[DFT-r2SCAN] orthorhombic Y4PdS3 (Cmmm): E_hull = 42 meV per atom, crystal binding energy relative to isolated atoms = 5.57 eV per atom, electronic DOS g(E_F) = 0.43 per eV per atom, γ_bare = 8.16 mJ/(mol K²), ρ_calc = 5.27 g/cm³
[DFT-r2SCAN] tetragonal Hf2Co2In (P4/mbm): E_hull = 37 meV per atom, crystal binding energy relative to isolated atoms = 5.24 eV per atom, electronic DOS g(E_F) = 0.66 per eV per atom, γ_bare = 7.75 mJ/(mol K²), ρ_calc = 11.53 g/cm³, ΔH_f (incl. SOC) = -0.334 eV per atom
[DFT-r2SCAN] orthorhombic Ca3Pd5Ga6 (Pmmn): E_hull = 24 meV per atom, crystal binding energy relative to isolated atoms = 3.86 eV per atom, electronic DOS g(E_F) = 0.47 per eV per atom, γ_bare = 15.5 mJ/(mol K²), ρ_calc = 6.96 g/cm³
[r2SCAN+rVV10] rhombohedral Zr2Te3 (R-3): E_hull = 2 meV per atom, crystal binding energy relative to isolated atoms = 4.97 eV per atom, electronic DOS g(E_F) = 0.43 per eV per atom, γ_bare = 5.05 mJ/(mol K²), ρ_calc = 6.62 g/cm³, ΔH_f (incl. SOC) = -1.069 eV per atom
[DFT-r2SCAN] cubic Rh2CuSi (Fm-3m): E_hull = 0.0 meV per atom, crystal binding energy relative to isolated atoms = 5.44 eV per atom, electronic DOS g(E_F) = 0.34 per eV per atom, γ_bare = 3.24 mJ/(mol K²), ρ_calc = 9.92 g/cm³
[DFT-r2SCAN] rhombohedral Ba3Pt7In2 (R-3m): E_hull = 33 meV per atom, crystal binding energy relative to isolated atoms = 5.00 eV per atom, electronic DOS g(E_F) = 0.46 per eV per atom, γ_bare = 13.1 mJ/(mol K²), ρ_calc = 12.85 g/cm³, ΔH_f (incl. SOC) = -0.735 eV per atom
[DFT-r2SCAN] Sc3Rh2In (P4/mmm): E_hull = 20 meV per atom, crystal binding energy relative to isolated atoms = 5.11 eV per atom, electronic DOS g(E_F) = 0.44 per eV per atom, γ_bare = 6.18 mJ/(mol K²), ρ_calc = 6.77 g/cm³
[DFT-r2SCAN] NbW2Mo8 (C2/m): E_hull = 4 meV per atom, crystal binding energy relative to isolated atoms = 6.17 eV per atom, electronic DOS g(E_F) = 0.46 per eV per atom, γ_bare = 11.9 mJ/(mol K²), ρ_calc = 11.68 g/cm³, ΔH_f (incl. SOC) = -0.034 eV per atom
[DFT-r2SCAN] cubic Pd4AuSe8 (F-43m): E_hull = 49 meV per atom, crystal binding energy relative to isolated atoms = 3.34 eV per atom, electronic DOS g(E_F) = 0.45 per eV per atom, γ_bare = 13.9 mJ/(mol K²), ρ_calc = 7.02 g/cm³, ΔH_f (incl. SOC) = -0.255 eV per atom
[DFT-r2SCAN] orthorhombic CaAgGa2 (Cmcm): E_hull = 32 meV per atom, crystal binding energy relative to isolated atoms = 3.08 eV per atom, electronic DOS g(E_F) = 0.28 per eV per atom, γ_bare = 2.64 mJ/(mol K²), ρ_calc = 5.97 g/cm³
[DFT-r2SCAN] orthorhombic LaY4 (Cmmm): E_hull = 53 meV per atom, crystal binding energy relative to isolated atoms = 4.03 eV per atom, electronic DOS g(E_F) = 1.19 per eV per atom, γ_bare = 14.00 mJ/(mol K²), ρ_calc = 4.78 g/cm³
[DFT-r2SCAN] orthorhombic Hf2Al3 (Fdd2): E_hull = 20 meV per atom, crystal binding energy relative to isolated atoms = 5.18 eV per atom, electronic DOS g(E_F) = 0.45 per eV per atom, γ_bare = 5.25 mJ/(mol K²), ρ_calc = 8.10 g/cm³, ΔH_f (incl. SOC) = -0.482 eV per atom [experiment: density = 8.036 g/cm³ (X-ray)]
[DFT-r2SCAN] YbPtP (P-6m2): E_hull = 12 meV per atom, crystal binding energy relative to isolated atoms = 5.06 eV per atom, electronic DOS g(E_F) = 1.34 per eV per atom, γ_bare = 9.45 mJ/(mol K²), ρ_calc = 11.56 g/cm³, ΔH_f (incl. SOC) = -1.368 eV per atom
[DFT-r2SCAN] orthorhombic Fe3Pd2Pt (Cmmm): E_hull = 9 meV per atom, crystal binding energy relative to isolated atoms = 4.84 eV per atom, electronic DOS g(E_F) = 0.60 per eV per atom, γ_bare = 8.52 mJ/(mol K²), ρ_calc = 11.57 g/cm³, ΔH_f (incl. SOC) = -0.192 eV per atom
[DFT-r2SCAN] tetragonal CaMg9Pt2 (I41/amd): E_hull = 61 meV per atom, crystal binding energy relative to isolated atoms = 2.79 eV per atom, electronic DOS g(E_F) = 0.56 per eV per atom, γ_bare = 15.8 mJ/(mol K²), ρ_calc = 4.20 g/cm³, ΔH_f (incl. SOC) = -0.374 eV per atom
[DFT-r2SCAN] hexagonal ScPdPt (P63/mmc): E_hull = 27 meV per atom, crystal binding energy relative to isolated atoms = 5.66 eV per atom, electronic DOS g(E_F) = 0.36 per eV per atom, γ_bare = 2.52 mJ/(mol K²), ρ_calc = 11.74 g/cm³, ΔH_f (incl. SOC) = -1.037 eV per atom
[DFT-r2SCAN] L12 ZrRh3 (Pm-3m): E_hull = 0.0 meV per atom, crystal binding energy relative to isolated atoms = 6.24 eV per atom, electronic DOS g(E_F) = 0.81 per eV per atom, γ_bare = 7.64 mJ/(mol K²), ρ_calc = 10.95 g/cm³
[DFT-r2SCAN] orthorhombic Zr6CuZn5 (Immm): E_hull = 19 meV per atom, crystal binding energy relative to isolated atoms = 4.06 eV per atom, electronic DOS g(E_F) = 0.58 per eV per atom, γ_bare = 16.4 mJ/(mol K²), ρ_calc = 7.13 g/cm³
[DFT-r2SCAN] orthorhombic Ca2Ag2Al (Immm): E_hull = 0.0 meV per atom, crystal binding energy relative to isolated atoms = 3.04 eV per atom, electronic DOS g(E_F) = 0.39 per eV per atom, γ_bare = 4.65 mJ/(mol K²), ρ_calc = 4.48 g/cm³
[r2SCAN+rVV10] monoclinic In2SnBi3 (P21/m): E_hull = 67 meV per atom, crystal binding energy relative to isolated atoms = 2.69 eV per atom, electronic DOS g(E_F) = 0.48 per eV per atom, γ_bare = 6.72 mJ/(mol K²), ρ_calc = 9.16 g/cm³, ΔH_f (incl. SOC) = 0.037 eV per atom
[DFT-r2SCAN] orthorhombic Pd7Pt2In3 (Fmmm): E_hull = 16 meV per atom, crystal binding energy relative to isolated atoms = 4.41 eV per atom, electronic DOS g(E_F) = 0.41 per eV per atom, γ_bare = 11.6 mJ/(mol K²), ρ_calc = 12.74 g/cm³, ΔH_f (incl. SOC) = -0.460 eV per atom
[DFT-r2SCAN] tetragonal MoMnIr2 (P4/mmm): E_hull = 128 meV per atom, crystal binding energy relative to isolated atoms = 6.05 eV per atom, electronic DOS g(E_F) = 0.61 per eV per atom, γ_bare = 5.76 mJ/(mol K²), ρ_calc = 15.76 g/cm³, ΔH_f (incl. SOC) = -0.279 eV per atom
[DFT-r2SCAN] tetragonal ZrGa2Ge (I4/mmm): E_hull = 94 meV per atom, crystal binding energy relative to isolated atoms = 4.22 eV per atom, electronic DOS g(E_F) = 0.53 per eV per atom, γ_bare = 5.00 mJ/(mol K²), ρ_calc = 7.26 g/cm³
[r2SCAN+rVV10] trigonal Cs3Ag2PbBr9 (P-3m1): E_hull = 18 meV per atom, crystal binding energy relative to isolated atoms = 2.89 eV per atom, electronic DOS g(E_F) = 0.34 per eV per atom, γ_bare = 12.2 mJ/(mol K²), ρ_calc = 5.10 g/cm³, ΔH_f (incl. SOC) = -1.198 eV per atom
[DFT-r2SCAN] monoclinic SrCu3Sb2 (C2/m): E_hull = 37 meV per atom, crystal binding energy relative to isolated atoms = 3.48 eV per atom, electronic DOS g(E_F) = 0.24 per eV per atom, γ_bare = 3.42 mJ/(mol K²), ρ_calc = 6.83 g/cm³, ΔH_f (incl. SOC) = -0.381 eV per atom
[DFT-r2SCAN] Y6IrSe3S2 (C2/m): E_hull = 18 meV per atom, crystal binding energy relative to isolated atoms = 5.71 eV per atom, electronic DOS g(E_F) = 0.40 per eV per atom, γ_bare = 11.3 mJ/(mol K²), ρ_calc = 6.09 g/cm³, ΔH_f (incl. SOC) = -1.933 eV per atom
[DFT-r2SCAN] tetragonal Y4CoIn3 (P4/mmm): E_hull = 16 meV per atom, crystal binding energy relative to isolated atoms = 4.06 eV per atom, electronic DOS g(E_F) = 0.36 per eV per atom, γ_bare = 6.80 mJ/(mol K²), ρ_calc = 6.35 g/cm³
[DFT-r2SCAN] orthorhombic NiIr5 (Pmmn): E_hull = 38 meV per atom, crystal binding energy relative to isolated atoms = 6.68 eV per atom, electronic DOS g(E_F) = 1.17 per eV per atom, γ_bare = 16.56 mJ/(mol K²), ρ_calc = 20.62 g/cm³, ΔH_f (incl. SOC) = 0.020 eV per atom
[DFT-r2SCAN] trigonal CaScNi2Ge2 (P-3m1): E_hull = 0.0 meV per atom, crystal binding energy relative to isolated atoms = 4.59 eV per atom, electronic DOS g(E_F) = 0.51 per eV per atom, γ_bare = 7.20 mJ/(mol K²), ρ_calc = 5.52 g/cm³
[DFT-r2SCAN] tetragonal Pd2PtZn (P4/mmm): E_hull = 35 meV per atom, crystal binding energy relative to isolated atoms = 4.18 eV per atom, electronic DOS g(E_F) = 0.50 per eV per atom, γ_bare = 4.72 mJ/(mol K²), ρ_calc = 13.59 g/cm³, ΔH_f (incl. SOC) = -0.340 eV per atom
[DFT-r2SCAN] SrIr (Cmcm): E_hull = 27 meV per atom, crystal binding energy relative to isolated atoms = 4.79 eV per atom, electronic DOS g(E_F) = 0.44 per eV per atom, γ_bare = 2.08 mJ/(mol K²), ρ_calc = 8.32 g/cm³, ΔH_f (incl. SOC) = -0.318 eV per atom
[r2SCAN+rVV10] cubic BaNiSb (P213): E_hull = 112 meV per atom, crystal binding energy relative to isolated atoms = 4.03 eV per atom, electronic DOS g(E_F) = 0.47 per eV per atom, γ_bare = 3.33 mJ/(mol K²), ρ_calc = 6.51 g/cm³, ΔH_f (incl. SOC) = -0.715 eV per atom